First-principles data

ZrO(SeO4) (space group C2/c) was studied in r²SCAN, where its energy above the convex hull equals 65 meV atom⁻¹, its atomisation energy per atom equals 5.09 eV per atom and its crystal density equals 4.00 g cm⁻³.
Within r²SCAN, SrRhPd2B (space group P4/mmm) is found to have a Rh 4d PDOS per atom integrated over occupied states of 8.5, a mean energy of the filled rhodium 4d states measured from the Fermi level of -2.34 eV, a Pd 4d PDOS per atom integrated over occupied states of 9.4, a mean energy of the filled palladium 4d states measured from the Fermi level of -3.39 eV, a B 2p PDOS per atom integrated over occupied states of 2.5 and a mean energy of the filled boron 2p states measured from the Fermi level of -4.30 eV.
Within r2SCAN with HSE06 band edges, phosphorus replacing sulfur (P_S) in KTaS5 (space group No. 14) (atomic position 4e: 0.45, 0.08, 0.05) is found to have a spectral width of the emission at T = 300 K (e⁻ capture, initial q = 0) of 0.46 eV.
Within r²SCAN, LaSeF (space group No. 194) (temperature: 600 K) is found to have a lattice thermal conductivity along the a axis of 2.4 W/(m K), a phonon thermal conductivity along b of 2.4 W/(m K) and a c-axis lattice thermal conductivity of 2.2 W/(m K).
a cubic GaSb (110)/orthorhombic SiS2 (010) stack was studied in r2SCAN+rVV10, where its W_sep equals 0.142 J/m2, its d_min (film–substrate) equals 3.62 Å and its interfacial dipole equals 0.0535 eV.
Li3Ni3Sn2 (space group R3m) was studied in r²SCAN, where its L* equals 75, its a* equals 6, its CIELAB b* (+ yellow, − blue) equals 11 and its C*ab equals 13.
Within r2SCAN+rVV10, Rb2CrAs2 (space group No. 72) is found to have a magnetic moment per atom of 0.40 Bohr magnetons per atom.
Within r²SCAN, YFe2O4 (space group No. 166) is found to have a formation energy per atom of -2.36 eV per atom.
Ti2Sn3O10 (space group Cmm2) was studied in HSE06 with independent particles, at long wavelengths, where its Δn(ω→0) (IPA on HSE06 bands) equals 0.128 and its zero-frequency refractive index n(0) from HSE06 bands in the IPA equals 2.07.
Within r²SCAN, Sr5Al5Si (space group No. 187) is found to have a Sr 4d projected DOS at the Fermi level (states/eV per Sr atom) of 0.31, an Al 3p projected DOS at the Fermi level (states/eV per Al atom) of 0.33 and a Si 3p projected DOS at the Fermi level (states/eV per Si atom) of 0.43.
Sm3CuSnS7 (space group P63) was studied in r²SCAN (remark: signs depend on the cell's orientation), where its piezoelectric matrix element e14 (stress-charge form) equals 0.05 C/m², its piezoelectric matrix element e15 (stress-charge form) equals 0.16 C/m², its piezoelectric matrix element e31 (stress-charge form) equals 0.17 C/m² and its piezoelectric matrix element e33 (stress-charge form) equals -1.12 C/m².
SrIn2F8 (space group No. 12) was studied in r²SCAN, where its atomic volume equals 12.1 Å³ per atom.
Titanium replacing aluminum (Ti_Al) in amorphous AlN (atomic ratio Al:N = 50:50) (site mean, Fermi energy at the valence band edge Ev, reference phases: hexagonal ω titanium and face-centred cubic aluminum) was studied in r²SCAN (remark: the same calculation in HSE06 failed its lab check in oxides; a learned potential made the glass), where its formation energy of the defect with charge +1 equals -1.20 eV, its formation energy of the defect with charge 0 equals 0.95 eV and its formation energy of the defect with charge -1 equals 3.52 eV.
Within r²SCAN, Ca4PdGe (space group C2/c) is found to have a formation energy per atom of -0.56 eV per atom.
rock-salt MnN (space group Fm-3m) (at 600 K) was studied in r²SCAN, where its wavenumber below which vibrational modes carry 50% of the heat current equals 142 cm⁻¹ and its wavenumber below which vibrational modes carry 90% of the heat current equals 397 cm⁻¹.
Within r2SCAN+rVV10, Mg5CrAs4 (space group C2/m) is found to have an atomic volume of 21.0 Å³ per atom.
Y4Al2O9 (space group P21/c) (at 600 K) was studied in r²SCAN, where its lattice thermal conductivity along the a axis equals 1.7 W/(m K), its phonon thermal conductivity along b equals 1.7 W/(m K) and its c-axis lattice thermal conductivity equals 1.4 W/(m K).
Within r²SCAN, La4NS3 (space group I4/mmm) is found to have a formation energy per atom of -2.14 eV per atom.
Within r²SCAN, Mg3B4O (space group P-3m1) (spin-orbit: if heavy) is found to have a logarithmic average phonon frequency ω_log in r2SCAN, including any spin-orbit correction of 61.8 meV, an intrinsic London penetration depth from r²SCAN, with any correction for spin-orbit coupling of 52 nm, a coherence length ξ of the defect-free superconductor from r2SCAN, with any correction for spin-orbit interaction of 45 nm, a relative spread of the superconducting gap over the Fermi surface (r2SCAN, with any SOC correction) of 164 % and a λ × mean-squared phonon energy from r2SCAN (SOC correction included, if any) of 2933 meV².
Within r2SCAN+rVV10, Ca4PAt5 (space group No. 12) is found to have a Bader partial charge averaged over Ca sites of 1.47 e, a Bader partial charge averaged over P sites of -2.08 e and a Bader partial charge averaged over At sites of -0.76 e.
Within r2SCAN+rVV10, La5SnTe4 (space group I4/m) is found to have an absorption cross section per particle volume (C_abs/V) for a small sphere immersed in water, 400 to 700 nm of 18 μm²/μm³ and an absorption cross section per particle volume (C_abs/V) for a small sphere immersed in water, 700 to 1350 nm of 15 μm²/μm³.
La7IrPt4 (space group No. 8) was studied in r²SCAN, where its Bader partial charge averaged over La sites equals 1.37 e, its Bader partial charge averaged over Ir sites equals -1.98 e and its Bader partial charge averaged over Pt sites equals -1.90 e.
Within r²SCAN, Ag3Zn2Ga (space group No. 63) is found to have an average Bader volume of Ag of 18.0 Å3, an average Bader volume of Zn of 14.5 Å3 and an average Bader volume of Ga of 15.7 Å3.
Within r2SCAN+rVV10, C12H22Co5O14 (space group No. 2) is found to have a magnetic Curie temperature of 56 K, a mean-field transition temperature TMF of 159 K, a Curie–Weiss temperature of -98 K and an energy width of the spin-wave spectrum of 33 meV.